Calculated properties

1. amorphous Al0.8Ga0.2O1.09N0.27 on GaN: dielectric-dependent PBE0 (remark: a learned potential made the glass) calculated dielectric film band gap (Eg) 5.20 eV
2. GaN with an a-Hf₂Sc₂O₇ overlayer: dielectric-dependent PBE0 (remark: a learned potential made the glass) calculated dielectric film band gap (Eg) 6.08 eV
3. amorphous Ta0.8Tb0.2O2.3 on 4H-SiC: dielectric-dependent PBE0 (remark: a learned potential made the glass; 4f levels left out) calculated dielectric film band gap (Eg) 5.810 eV
4. InAs with an a-Al₂Hf₂O₇ overlayer: dielectric-dependent PBE0 (remark: a learned potential made the glass; this method failed its lab check) calculated dielectric film band gap (Eg) 6.642 eV
5. GaN with an a-Al₀.₆Si₀.₄O₁.₂₄N₀.₃₁ overlayer: dielectric-dependent PBE0 (remark: a learned potential made the glass) calculated dielectric film band gap (Eg) 6.672 eV
6. Ge₇Sn with an a-TiO₁.₇₁N₀.₁₉ overlayer: dielectric-dependent PBE0 (remark: a learned potential made the glass; this method failed its lab check) calculated dielectric film band gap (Eg) 3.911 eV
7. GaP with an a-La₀.₉Ti₀.₁O₁.₅₅ overlayer: dielectric-dependent PBE0 (remark: a learned potential made the glass; this method failed its lab check) calculated dielectric film band gap (Eg) 5.115 eV
8. Ge with an a-HfO₂ overlayer: dielectric-dependent PBE0 (remark: a learned potential made the glass; this method failed its lab check) calculated dielectric film band gap (Eg) 6.232 eV
9. GaN with an a-Sc₀.₈Pr₀.₂O₁.₅ overlayer: dielectric-dependent PBE0 (remark: a learned potential made the glass; 4f levels left out) calculated dielectric film band gap (Eg) 5.709 eV
10. amorphous Al0.5Ta0.5O1.71N0.19 on 4H-SiC: dielectric-dependent PBE0 (remark: a learned potential made the glass) calculated dielectric film band gap (Eg) 5.35 eV
11. 1L WS₂ with an a-Nb₀.₈Ba₀.₂O₂.₂ overlayer: dielectric-dependent PBE0 (remark: a learned potential made the glass; this method failed its lab check) calculated dielectric film band gap (Eg) 5.442 eV